Crystal	Symmetry	Case	Functional	Remark	Result
CuWO$_{4}$ (copper tungstate)	No. 2	(221) face, top layer a half-occupied layer of O, then a half-occupied layer of O and CuO, from the bulk band edges	HSE06	-	conduction band minimum below the vacuum level 4.77 eV
Ca$_{2}$InAlS$_{5}$	No. 36	p-type conduction	HSE06+SOC	-	largest ratio of power factor to scattering time at 300 K 15 ×10¹⁰ W/(m K² s); largest ratio of power factor to scattering time at 600 K 26 ×10¹⁰ W/(m K² s); largest ratio of power factor to scattering time at 900 K 34 ×10¹⁰ W/(m K² s)
Mo on Ge(111)	-	-	r2SCAN	-	interface energy per unit area 1.20 J/m^2
hexagonal gadolinium oxide	No. 164	600 K	r2SCAN	-	cubic anharmonic force as a percentage of the harmonic force at classical thermal displacements 22; percentage contribution of four-phonon processes to the scattering of heat-carrying phonons 21; percentage of lattice thermal conductivity from wave-like tunnelling 16
Li$_{2}$GeSe$_{3}$	No. 44	bands: hse06, direction: fastest, kelvin: 300, field: 100, length: 50, deformation: 0.5	ensemble Monte Carlo (on r2SCAN's valleys corrected by HSE06, with an input set by hand)	with an input chosen by hand, with couplings borrowed from higher states	electron drift velocity at 100 kV/cm 1.63 10⁷ cm/s; average electron energy at 100 kV/cm 0.214 eV; average electron velocity over the first 50 nm at 100 kV/cm 1.48 10⁷ cm/s; μ$_{e}$ along the field (Monte Carlo) 230 cm2/V·s
LaIBrF	No. 160	-	r2SCAN+rVV10 shifted to the HSE06 gap	-	refractive index n (λ → ∞) 1.99; electronic contribution to the dielectric constant 3.96; refractive index n (λ = 589 nm) 2.05; double refraction at long wavelengths 0.023; birefringence Δn at 589 nm 0.025; ν$_{d}$ 23
SrGa$_{2}$As$_{2}$O$_{7}$	No. 155	-	r2SCAN	-	conduction-band Fröhlich electron–phonon coupling constant 6.18; average energy of the polar longitudinal-optic modes 41 meV
Sc$_{2}$PdCu	No. 225	-	PBEsol	-	computed energy band gap 0.00 eV
La$_{2}$Sb$_{2}$TeS	No. 99	-	r2SCAN+rVV10	-	reflectance at 450 nm 31 %; reflectance at 550 nm 30 %; reflectance at 633 nm 34 %; reflectance at 650 nm 37 %
GaB$_{5}$N$_{3}$Sb$_{3}$	No. 8	-	PET-OMAD-S (machine-learned potential)	-	cell volume per atom 15.4 Å³ per atom
ScWN3	P21/m	interstitial Sc	HSE06	further charges may be stable	(3+/2+) level relative to the valence band maximum 1.74 eV; (3+/2+) level's depth below the conduction band minimum 0.85 eV; (2+/1+) level relative to the valence band maximum 2.03 eV; (2+/1+) level's depth below the conduction band minimum 0.56 eV
Ti$_{6}$ZnGa	No. 200	+4.5% biaxial strain parallel to (001)	SOGGA	-	average DOS within approximately ±0.2 eV of the Fermi level 1.043 states/eV per atom; strain-induced change in total energy 47.11 meV/atom; average in-plane normal stress (+ tensile, − compressive) 10.36 GPa
V$_{2}$MnIr$_{3}$	No. 65	-	r2SCAN	-	V$_{zz}$(V) 0.31 ×10²¹ V/m²; quadrupole asymmetry parameter for vanadium 0.49; modulus of the vanadium nuclear quadrupole coupling e²Qq/h 0.392 MHz; highest NQR transition frequency for V 0.082 MHz
F-43m AlAs(111)A on R-3m Bi2Se3(0001)	-	-	r2SCAN+rVV10	-	separation work 0.75 J/m^2; shortest film–substrate distance 2.38 angstrom; interface dipole Δ -0.47 eV
CrPd$_{5}$S	No. 123	-	r2SCAN	-	modulus of the sulfur nuclear quadrupole coupling e²Qq/h 2.48 MHz; highest NQR transition frequency for S 1.24 MHz
Mg$_{2}$ZnSe$_{2}$S	No. 36	Li on the Zn site	r2SCAN with HSE06 band edges	further charges may be stable	free-to-bound emission linewidth at 300 K (electron capture in charge state 0) 0.47 eV